{"compound": "CeRu3Al2", "space_group": "#191", "method": "DFT (PBE)", "volume of the conventional unit cell (Z = 1) [Å³]": 103.9, "volume per atom [Å³]": 17.31}
{"compound": "Sc4AlInSi4", "space_group": "P4/m", "method": "DFT (r2SCAN)", "cell volume [Å³]": 180.2, "number of formula units Z": 1}
{"compound": "TaV2W3C3", "space_group": "P3m1", "method": "DFT (PBEsol)", "volume of the conventional unit cell [Å³]": 107.7, "number of atoms in the cell": 9}
{"compound": "Li2BeH4", "space_group": "#62", "method": "DFT (r2SCAN)", "unit cell volume (Z = 4) [Å³]": 231.0}
{"compound": "Zr3Re5Be", "space_group": "#148", "method": "DFT (r2SCAN)", "volume of the unit cell (hexagonal axes) [Å³]": 1799, "number of atoms in the cell": 108}
{"compound": "Ta", "space_group": "Im-3m", "method": "DFT (r2SCAN)", "cell volume (2 atoms) [Å³]": 36.34}
{"compound": "CoPtH6", "space_group": "#148", "method": "DFT (r2SCAN)", "unit cell volume (hexagonal axes, Z = 3) [Å³]": 171.0, "volume per atom [Å³]": 7.123}
{"compound": "Sr2Al2O5", "space_group": "Pbca", "method": "hybrid DFT (HSE06)", "volume of the unit cell (Z = 8) [Å³]": 985.7, "volume per atom [Å³]": 13.69}
{"compound": "BaCdZn2", "space_group": "#160", "method": "vdW-DF-cx", "volume of the conventional unit cell (hexagonal axes) [Å³]": 310.9, "number of formula units Z": 3, "volume per atom [Å³]": 25.91}
{"compound": "Cd2Zn2S3Se", "space_group": "#25", "method": "PET-MAD-S 1.6 (machine-learned potential)", "unit-cell volume [Å³]": 184.7, "number of atoms in the cell": 8, "volume per atom [Å³]": 23.09}
{"compound": "Cs2Ag7Cd8", "space_group": "#147", "method": "r2SCAN+rVV10", "unit cell volume [Å³]": 478.2, "number of atoms in the cell": 17}
{"compound": "LaAlGe", "space_group": "#109", "method": "rev-vdW-DF2", "volume of the conventional unit cell (12 atoms) [Å³]": 285.4}
{"compound": "InGeO3", "space_group": "#162", "method": "DFT (r2SCAN)", "volume of the unit cell [Å³]": 146.3, "number of formula units Z": 2, "volume per atom [Å³]": 14.63}
{"compound": "HgZn7Se7S", "space_group": "#6", "method": "SevenNet-l3i5 (machine-learned potential)", "volume of the conventional unit cell [Å³]": 385.6, "number of formula units Z": 1}
{"compound": "K2MgBeF6", "space_group": "Fm-3m", "method": "DFT (PBE)", "volume of the conventional unit cell [Å³]": 469.2, "number of atoms in the cell": 40}
{"compound": "Hg3NI3", "space_group": "#6", "method": "HISS+SOC", "unit cell volume [Å³]": 216.6, "number of atoms in the cell": 7}